Computed values

Task: estimate the r2SCAN result for the (001) Al2ZnSe2S2 surface (space group C2, monoclinic) (a half layer of AlSe2 termination above ZnAlS2).
Answer: surface energy per unit area 0.7 J/m²

Task: estimate the r²SCAN+rVV10 result for rhombohedral RbDyS<sub>2</sub> (11-20)/cubic Si (100), fit 3.
Answer: interface separation energy 1.01 J/m², smallest cross-interface atomic separation 2.23 Å and potential step due to the interface dipole -2.32 eV

Task: estimate the r2SCAN result for EuLi<sub>2</sub>GeS<sub>4</sub> (space group I-42m).
Answer: size of the Eu NMR quadrupolar coupling C<sub>Q</sub> 31.6 MHz, highest-frequency Eu NQR line 9.48 MHz, electric field gradient V<sub>zz</sub> at Ge 0.73 ×10²¹ V/m², germanium electric field gradient (EFG) asymmetry parameter 0.00, size of the Ge NMR quadrupolar coupling C<sub>Q</sub> 3.45 MHz and highest-frequency Ge NQR line 0.576 MHz

Task: estimate the r²SCAN+U result for Li2FeSiO4 (space group Pmn21) (at 300 K).
Answer: lattice thermal conductivity κ<sub>L</sub> of an individual 100 nm crystallite along the a axis 8.8 W/m·K, lattice contribution to the thermal conductivity along b within one grain of size 100 nm 3.9 W/m·K and intragranular κ<sub>lat</sub> along the c axis (grain size 100 nm) 4.9 W/m·K